First-principles data

Task: estimate the r2SCAN result for Ag2GaAlO4 (I-4) (remark: signs depend on the cell's orientation).
Answer: electronic part of the linear electro-optic coefficient r$_{63}$ 5.42 pm/V, electronic part of the linear electro-optic coefficient r$_{41}$ 5.64 pm/V, electronic part of the linear electro-optic coefficient r$_{13}$ 0.33 pm/V and electronic part of the linear electro-optic coefficient r$_{51}$ 0.34 pm/V

Q: What does r2SCAN give for defect chalcopyrite ZnGa$_{2}$Se$_{4}$ (remark: signs depend on the cell's orientation)?
A: The electronic part of the linear electro-optic coefficient r$_{41}$ is -3.13 pm/V, the electronic part of the linear electro-optic coefficient r$_{63}$ is -3.20 pm/V, the electronic part of the linear electro-optic coefficient r$_{51}$ is 0.26 pm/V and the electronic part of the linear electro-optic coefficient r$_{13}$ is 0.27 pm/V.

Q: What does r2SCAN give for tetragonal Ba$_{2}$MgSi$_{2}$O$_{7}$ (remark: signs depend on the cell's orientation)?
A: The electronic part of the linear electro-optic coefficient r$_{41}$ is 0.08 pm/V and the electronic part of the linear electro-optic coefficient r$_{63}$ is 0.08 pm/V.

Q: What does r2SCAN give for Rb2Ca2Si3O9 (Pc) (remark: signs depend on the cell's orientation)?
A: The electronic part of the linear electro-optic coefficient r$_{23}$ is 0.50 pm/V, the electronic part of the linear electro-optic coefficient r$_{33}$ is -0.32 pm/V, the electronic part of the linear electro-optic coefficient r$_{42}$ is 0.50 pm/V, the electronic part of the linear electro-optic coefficient r$_{21}$ is 0.00 pm/V, the electronic part of the linear electro-optic coefficient r$_{51}$ is -0.10 pm/V and the electronic part of the linear electro-optic coefficient r$_{53}$ is -0.08 pm/V.

Task: estimate the r2SCAN and r2SCAN+rVV10 result for YAlSe$_{3}$ (Ama2) (remark: signs depend on the cell's orientation).
Answer: electronic part of the linear electro-optic coefficient r$_{33}$ 1.61 pm/V, electronic part of the linear electro-optic coefficient r$_{23}$ 0.01 pm/V, electronic part of the linear electro-optic coefficient r$_{51}$ -1.12 pm/V, electronic part of the linear electro-optic coefficient r$_{13}$ -1.12 pm/V and electronic part of the linear electro-optic coefficient r$_{42}$ 0.00 pm/V

Task: estimate the r2SCAN result for MgAl2TiO6 (R3) (remark: signs depend on the cell's orientation).
Answer: electronic part of the linear electro-optic coefficient r$_{33}$ -0.98 pm/V, electronic part of the linear electro-optic coefficient r$_{11}$ -1.02 pm/V, electronic part of the linear electro-optic coefficient r$_{22}$ 0.27 pm/V, electronic part of the linear electro-optic coefficient r$_{13}$ 0.06 pm/V, electronic part of the linear electro-optic coefficient r$_{51}$ 0.06 pm/V and electronic part of the linear electro-optic coefficient r$_{41}$ 0.00 pm/V